{"compound": "amorphous Ni-P-Pt-Au (25 at.% P, 16 at.% Pt and 15 at.% Au, balance Ni)", "method": "r2SCAN meta-GGA", "remark": "a learned potential made the glass", "states at Fermi level [per eV per atom]": 0.43, "bare Sommerfeld coefficient [×10⁻⁴ k_B/K per atom]": 1.2}
{"compound": "amorphous Zr-P (23 at.% P, balance Zr)", "method": "r2SCAN meta-GGA", "remark": "a learned potential made the glass", "states at Fermi level [per eV per atom]": 0.84, "bare Sommerfeld coefficient [×10⁻⁴ k_B/K per atom]": 2.4}
{"compound": "amorphous W-Si (33 at.% Si, balance W)", "method": "r2SCAN meta-GGA", "remark": "a learned potential made the glass", "states at Fermi level [per eV per atom]": 0.51, "bare Sommerfeld coefficient [×10⁻⁴ k_B/K per atom]": 1.4}
{"compound": "orthorhombic TlSm₂", "space_group": "No. 59", "method": "r2SCAN meta-GGA", "remark": "4f levels left out", "states at Fermi level [per eV per atom]": 0.46, "unenhanced Sommerfeld coefficient [mJ/(mol K²)]": 3.27, "density [g/cm³]": 9.40, "net moment without 4f moments [μB per formula unit]": 0.95, "states at Fermi level with spin-orbit coupling [per eV per atom]": 0.51}
{"compound": "orthorhombic MnYbFrSe₃", "space_group": "No. 63", "method": "r2SCAN+rVV10", "states at Fermi level [per eV per atom]": 0.56, "unenhanced Sommerfeld coefficient [mJ/(mol K²)]": 7.92, "density [g/cm³]": 6.21, "formation energy with spin-orbit coupling [eV/atom]": -1.555, "states at Fermi level with spin-orbit coupling [per eV per atom]": 0.91}
{"compound": "amorphous Cu90Hf10", "method": "r2SCAN meta-GGA", "remark": "a learned potential made the glass; some cells are partly ordered", "states at Fermi level [per eV per atom]": 0.41, "bare Sommerfeld coefficient [×10⁻⁴ k_B/K per atom]": 1.15}
{"compound": "amorphous MoGe (atomic ratio Mo:Ge = 70:30)", "method": "r2SCAN meta-GGA", "remark": "a learned potential made the glass; some cells are partly ordered", "states at Fermi level [per eV per atom]": 0.63, "bare Sommerfeld coefficient [×10⁻⁴ k_B/K per atom]": 1.8}
{"compound": "tetragonal InPd₂Sm₂", "space_group": "No. 127", "method": "r2SCAN meta-GGA", "states at Fermi level [per eV per atom]": 0.54, "unenhanced Sommerfeld coefficient [mJ/(mol K²)]": 6.40, "density [g/cm³]": 9.12}